{"compound": "In4 Sb3 Se1", "space_group": "I-42m, No. 121", "system": "(001) face, outermost layer a half layer of In, subsurface 2 Sb", "method": "r2SCAN+rVV10", "work function [eV]": 3.98}
{"compound": "NbW4 intermetallic", "space_group": "C2/m, No. 12", "system": "(100) face, 19.4 Å thin film", "method": "BEEF-vdW", "work function [eV]": 4.59}
{"compound": "Zr3Nb2Ga3B (zirconium niobium gallium boride)", "space_group": "P63/mcm, No. 193", "system": "(10-10) face", "method": "r2SCAN", "work function [eV]": 4.96}
{"compound": "Zr6Tc5Au intermetallic", "space_group": "P-3m1, No. 164", "system": "(01-13) face", "method": "r2SCAN", "work function [eV]": 4.10}
{"compound": "Fe3Co4Ge2", "space_group": "P-3m1", "system": "(01-13) surface", "method": "RPBE", "work function [eV]": 4.57}
{"compound": "Cu2SnTe3", "space_group": "Imm2", "system": "(010) surface", "method": "r2SCAN+rVV10", "work function [eV]": 4.55}
{"compound": "Ca5Pt4Au intermetallic", "space_group": "P4/mmm, No. 123", "system": "(100) face, outermost layer Pt4Au, subsurface 5 Ca", "method": "r2SCAN", "work function [eV]": 5.00}
{"compound": "Mg2Ni3Rh intermetallic", "space_group": "R-3m, No. 166", "system": "(0001) face, outermost layer 3 Ni, subsurface Mg", "method": "r2SCAN", "work function [eV]": 4.80}
{"compound": "Ca2ReC2 (calcium rhenium carbide)", "space_group": "Pnma, No. 62", "system": "(011) face", "method": "r2SCAN", "work function [eV]": 1.72}
{"compound": "ErPdZn intermetallic", "space_group": "P-62m, No. 189", "system": "(11-21) face, outermost layer PdZn, subsurface Er", "method": "r2SCAN", "work function [eV]": 3.82}
{"compound": "Ni2CuZn3", "space_group": "P4/mmm", "system": "(100) surface, ending in Ni2Cu over 3 Zn", "method": "r2SCAN", "work function [eV]": 4.38}
{"compound": "Zr3Ru intermetallic", "space_group": "P4/mmm, No. 123", "system": "(110) face", "method": "r2SCAN", "work function [eV]": 3.90}
{"compound": "Th6Mg23 intermetallic", "space_group": "Fm-3m, No. 225", "system": "(100) face, outermost layer a half layer of Mg, subsurface Th", "method": "r2SCAN", "work function [eV]": 3.49}
{"compound": "PdZrSb2 (palladium zirconium antimonide)", "space_group": "P4/nmm, No. 129", "system": "(100) face, 6.3 Å thin film", "method": "r2SCAN", "work function [eV]": 4.48}
{"compound": "Nb4CrC4 (niobium chromium carbide)", "space_group": "I4/m, No. 87", "system": "(001) face, spin-paired calculation", "method": "PBEsol", "work function [eV]": 3.98}
{"compound": "U4Tc7Si6 (uranium technetium silicide)", "space_group": "Im-3m, No. 229", "system": "(110) face, outermost layer a half layer of Tc, subsurface 2 Si", "method": "r2SCAN", "work function [eV]": 4.27}
{"compound": "ScV4Pt5", "space_group": "P4/m", "system": "(211) surface", "method": "PBEsol", "work function [eV]": 4.67}
{"compound": "Y3Ir2NiAl3", "space_group": "P-62m", "system": "(10-10) surface, 12.0 Å film", "method": "r2SCAN", "work function [eV]": 3.04}
{"compound": "La2NiPd3Ga2 intermetallic", "space_group": "P3m1, No. 156", "system": "(10-10) face, outermost layer LaPd2, subsurface LaNiPd", "method": "r2SCAN", "work function [eV]": 3.24}
{"compound": "Hf2SnC MAX phase", "space_group": "P63/mmc, No. 194", "system": "(10-11) face, outermost layer Hf, subsurface C", "method": "r2SCAN", "work function [eV]": 3.60}
{"compound": "Ca5Si3 (calcium silicide)", "space_group": "I4/mcm, No. 140", "system": "(101) face, outermost layer Ca, subsurface Ca and Si", "method": "r2SCAN", "work function [eV]": 2.57}
{"compound": "Co2AuGe4", "space_group": "R-3m", "system": "(0001) surface, ending in Ge over Co", "method": "r2SCAN", "work function [eV]": 4.59}
{"compound": "MnCoSb (manganese cobalt antimonide)", "space_group": "Fm-3m, No. 225", "system": "(111) face, outermost layer a half layer of Mn, subsurface Co", "method": "r2SCAN", "work function [eV]": 3.71}
{"compound": "Mn2Ga2Ge (manganese gallium germanide)", "space_group": "C2/m, No. 12", "system": "(100) face, outermost layer MnGa, subsurface MnGa", "method": "r2SCAN", "work function [eV]": 3.95}
{"compound": "HoPdIn", "space_group": "P-62m", "system": "(10-10) surface, ending in HoPdIn over In", "method": "r2SCAN", "work function [eV]": 3.84}
{"compound": "C3 N2 Nb2 Ti3", "space_group": "P-3m1, No. 164", "system": "(01-12) face", "method": "r2SCAN", "work function [eV]": 3.45}
{"compound": "La4HfN5 (lanthanum hafnium nitride)", "space_group": "I4, No. 79", "system": "(101) face, outermost layer La, subsurface N, La, N and Hf", "method": "r2SCAN", "work function [eV]": 2.70}
{"compound": "CoCu3Al4 intermetallic", "space_group": "P4/mmm, No. 123", "system": "(001) face, outermost layer a half layer of Cu, subsurface Al, Cu, Al and Co", "method": "r2SCAN", "work function [eV]": 4.45}
{"compound": "Cu6 S8 Se4 Sn3 Zn3", "space_group": "Cm, No. 8", "system": "(010) face, outermost layer Cu6S6, subsurface Zn3Sn3Se4S2", "method": "r2SCAN", "work function [eV]": 5.64}
{"compound": "Al3 Ge4 Ru8 Si3", "space_group": "P4/nmm, No. 129", "system": "(001) face", "method": "r2SCAN", "work function [eV]": 4.73}
{"compound": "Sc2Mn3Ni intermetallic", "space_group": "R-3m, No. 166", "system": "(01-12) face", "method": "r2SCAN", "work function [eV]": 3.71}
{"compound": "L12 ScPt3", "space_group": "Pm-3m, No. 221", "system": "(211) face", "method": "r2SCAN", "work function [eV]": 4.57}